Task: estimate the DFT-r2SCAN result for CuPt-ordered Ga0.5Al0.5As (at 300 kelvin).
Answer: median phonon MFP for thermal transport 190 nm, median v_g (heat carriers) 2.7 km/s and median relaxation time of heat-carrying phonons 67 ps